Formula & Space group & Functional & Remark & Result \\
\hline
C$_{16}$H$_{12}$FeN$_{6}$S$_{4}$ & P2$_{1}$/c & r2SCAN+rVV10 & - & second-order elastic constant C$_{11}$ 36.0 GPa; second-order elastic constant C$_{12}$ 12.2 GPa; second-order elastic constant C$_{13}$ 12.5 GPa; second-order elastic constant C$_{22}$ 16.6 GPa; second-order elastic constant C$_{23}$ 8.8 GPa; second-order elastic constant C$_{33}$ 20.0 GPa \\
SnCa$_{3}$Se$_{4}$ & Cmmm & r2SCAN+rVV10 & - & second-order elastic constant C$_{44}$ 23.4 GPa; second-order elastic constant C$_{55}$ 54.1 GPa; second-order elastic constant C$_{66}$ 23.7 GPa \\
BiPd$_{2}$La & Pmmn & r2SCAN meta-GGA & - & second-order elastic constant C$_{11}$ 118 GPa; second-order elastic constant C$_{12}$ 52.4 GPa; second-order elastic constant C$_{13}$ 61.2 GPa; second-order elastic constant C$_{22}$ 92.4 GPa; second-order elastic constant C$_{23}$ 53.7 GPa; second-order elastic constant C$_{33}$ 89.0 GPa \\
Sn$_{3}$Zn$_{2}$O$_{8}$ & C2/m & r2SCAN meta-GGA & elastically unstable & second-order elastic constant C$_{44}$ 56.1 GPa; second-order elastic constant C$_{55}$ 60.7 GPa; second-order elastic constant C$_{66}$ -16.5 GPa; second-order elastic constant C$_{15}$ 17.7 GPa; second-order elastic constant C$_{25}$ -8.5 GPa; second-order elastic constant C$_{35}$ -23.1 GPa \\